First-principles data

Q: What does r²SCAN+rVV10 give for CrCoRb2Se4 in Fddd, #70?
A: The formation energy from the elements is -0.89 eV/atom.